DFT results

Q: What does TM give for La2RuAlO6 (R-3)?
A: The density of states within about 0.4 eV of the Fermi level is 0.361 states/eV per atom, the spin polarisation near the Fermi level is -71.24 % and the largest spin moment on one atom is 0.712 μB.